DFT results

YSc2GaN4 (Pmmm)
functional: LDA
unit-cell volume (8 atoms): 90.51 Å³

CuAu-ordered Ga₂PAs (P4̄m2)
functional: revPBE
unit-cell volume (4 atoms): 92.08 Å³
volume per atom: 23.02 Å³

PbSi₃Ge₄ (Pm)
functional: GFN1-xTB (tight binding)
unit-cell volume (8 atoms): 201.5 Å³

NaW₇ (P4̄m2)
functional: PET-OMAD-S (machine-learned potential)
unit-cell volume: 127.9 Å³
number of formula units Z: 1